crystal; symmetry; functional; result
Ba2HfZrO6; Fm-3m; PET-OMat-S (machine-learned potential); "conventional cell volume (40 atoms) 600.3 Å³; volume per atom 15.01 Å³"
hexagonal HfB2; -; PET-OMAD-S (machine-learned potential); "conventional cell volume 29.27 Å³; number of formula units Z 1; volume per atom 9.757 Å³"
tetragonal La2ScAlO6; P4/mmm; PBEsol; "conventional cell volume 119.0 Å³; number of formula units Z 1"
orthorhombic Ga3AlAs4; Pmm2; LDA; "conventional cell volume 179.4 Å³; number of formula units Z 1"
La4Pd2Zn2BC; I4/mmm; PET-MAD-S 1.6 (machine-learned potential); conventional cell volume (20 atoms) 463.0 Å³
rhombohedral Pb2LaClF6; R3m; r2SCANh; "conventional cell volume (hexagonal axes) 522.3 Å³; number of atoms in the cell 30"
white tin (Sn); -; r²SCAN; "conventional cell volume 110.3 Å³; number of atoms in the cell 4"
HfZr2TiO8; I-4; MACE-MPA-0 (machine-learned potential); "conventional cell volume 273.3 Å³; number of atoms in the cell 24"
wurtzite AlN; P63mc; PBEsol; conventional cell volume (4 atoms) 41.84 Å³
cubic CsPbCl3; Pm-3m; vdW-DF-cx; conventional cell volume (5 atoms) 181.9 Å³
HfMoN2; P-6m2; PET-MAD-S 1.6 (machine-learned potential); "conventional cell volume 42.40 Å³; number of formula units Z 1"
cubic V6Pt7Ga16; Fm-3m; PBE; "conventional cell volume 1892 Å³; number of formula units Z 4"
GaMoO4F; P4/nmm; PBEsol; conventional cell volume (Z = 2) 183.4 Å³
triclinic SrMo2(PO4)3; P-1; r2SCAN+U; "conventional cell volume 492.8 Å³; number of atoms in the cell 36"
B2PAs; I-42d; HSE06; conventional cell volume (16 atoms) 200.4 Å³
rock salt NaF; -; PBEsol; "conventional cell volume 99.13 Å³; number of atoms in the cell 8"